Simulation summary

r2SCAN predicts that W2NiB2 [Immm] has a cell volume of 102.3 Å³, a number of atoms in the cell of 10 and a volume per atom of 10.23 Å³. SCAN+rVV10 predicts that K5InO2S [P4/mmm] has a unit cell volume of 254.0 Å³ and a number of formula units Z of 1. r²SCAN+rVV10 gives trigonal Ti2C [R-3m] a unit cell volume (hexagonal axes) of 117.7 Å³ and a number of atoms in the cell of 9. r2SCAN predicts that TaVCr [Imma] has a volume of the conventional unit cell (Z = 4) of 171.4 Å³ and a volume per atom of 14.28 Å³. HSEsol gives BaPtZn2Si [I4mm] a unit cell volume of 201.8 Å³ and a number of formula units Z of 2. PET-MAD-S 1.6 (machine-learned potential) gives Sn5SiN8 [Pm] a conventional cell volume of 214.6 Å³ and a number of formula units Z of 1. HSE06+D3 gives Zn2BeH2F4 [C2] a unit-cell volume (Z = 2) of 216.7 Å³. HSE06 predicts that Mg3Sc3Cu2 [P-62m] has a unit cell volume (Z = 1) of 164.0 Å³. SevenNet-0 (machine-learned potential) gives ZnGeN2 [R3m] a volume of the conventional unit cell (hexagonal axes, 12 atoms) of 143.4 Å³. r2SCAN gives V2WC3 [P-62c] a volume of the unit cell (Z = 2) of 116.0 Å³. LDA predicts that Sc3LaB [Pm-3m] has a volume of the conventional unit cell of 106.7 Å³, a number of atoms in the cell of 5 and a volume per atom of 21.34 Å³. PBEsol gives RbTi3N4 [R-3m] a cell volume (hexagonal axes, Z = 3) of 271.0 Å³. r²SCAN+rVV10 predicts that ScOI [R-3m] has a unit cell volume (hexagonal axes, 18 atoms) of 366.3 Å³. r2SCAN predicts that Cu5As2 [Ibam] has a unit-cell volume of 376.0 Å³ and a number of atoms in the cell of 28. HSE06 predicts that Ti2Mg [C2/m] has a unit cell volume (6 atoms) of 112.6 Å³. r2SCAN gives ScAuGe [F-43m] a cell volume of 242.9 Å³, a number of formula units Z of 4 and a volume per atom of 20.24 Å³.